Calculated properties

We ran r2SCAN+rVV10 on Mg2In2SeS4 [P-3m1, #164] and found that its vib. free energy (50 K) is 36 meV per atom, its vib. free energy (100 K) is 33 meV per atom, its vib. free energy (200 K) is 15 meV per atom, its vib. free energy (298 K) is -12 meV per atom, its vib. free energy (600 K) is -139 meV per atom and its vib. free energy (1000 K) is -365 meV per atom. When Cr2VS4 [C2/m, #12] is calculated with r2SCAN, the vib. free energy (50 K) is 47 meV per atom, the vib. free energy (100 K) is 45 meV per atom, the vib. free energy (200 K) is 35 meV per atom, the vib. free energy (298 K) is 15 meV per atom, the vib. free energy (600 K) is -86 meV per atom and the vib. free energy (1000 K) is -279 meV per atom. We ran r2SCAN+rVV10 on zinc tetracyanidoborate [P-3m1, #164] and found that its vib. free energy (50 K) is 119 meV per atom, its vib. free energy (100 K) is 117 meV per atom, its vib. free energy (200 K) is 107 meV per atom, its vib. free energy (298 K) is 90 meV per atom, its vib. free energy (600 K) is 9 meV per atom and its vib. free energy (1000 K) is -147 meV per atom. When Mg4Te3Se [R3m] is calculated with r2SCAN+rVV10, the vib. free energy (50 K) is 30 meV per atom, the vib. free energy (100 K) is 24 meV per atom, the vib. free energy (200 K) is 2 meV per atom, the vib. free energy (298 K) is -31 meV per atom, the vib. free energy (600 K) is -176 meV per atom and the vib. free energy (1000 K) is -426 meV per atom.